First-principles data

AM05 run on delafossite CuGaO2 finished: unit cell volume (hexagonal axes) = 131.5 Å³, number of formula units Z = 3, volume per atom = 10.96 Å³
r²SCAN+rVV10 run on PNO5 (space group P2_1, #4) finished: unit cell volume (Z = 8) = 655.8 Å³, volume per atom = 11.71 Å³
PET-OMat-S (machine-learned potential) run on Ni3Fe (space group R-3m, #166) finished: unit cell volume (hexagonal axes) = 131.7 Å³, number of formula units Z = 3
r²SCAN+rVV10 run on Ge5P12Se5 (space group Pm, #6) finished: unit cell volume = 979.0 Å³, number of atoms in the cell = 44, volume per atom = 22.25 Å³
HSE12s run on TaTi5C4 (space group P3m1, #156) finished: unit cell volume (Z = 1) = 122.2 Å³
r2SCAN run on SrIrO3 (space group R-3c, #167) finished: unit cell volume (hexagonal axes) = 368.4 Å³, number of formula units Z = 6
PBEsol run on Hf11Ru (space group Immm, #71) finished: unit cell volume (24 atoms) = 499.9 Å³
SCAN+rVV10 run on KYO2 (space group P6_3/mmc, #194) finished: unit cell volume (Z = 2) = 126.6 Å³
LDA run on hexagonal BN finished: unit cell volume = 34.37 Å³, number of atoms in the cell = 4, volume per atom = 8.594 Å³
r2SCAN run on ThCo2Sn2 (space group P4/nmm, #129) finished: unit cell volume (Z = 2) = 199.3 Å³
PBEsol run on LiCuF2 (space group R-3m, #166) finished: unit cell volume (hexagonal axes) = 123.7 Å³, number of formula units Z = 3, volume per atom = 10.31 Å³
PBE+D3(BJ) run on Sr3PBi (space group P-6m2, #187) finished: unit cell volume = 208.9 Å³, number of formula units Z = 1, volume per atom = 41.77 Å³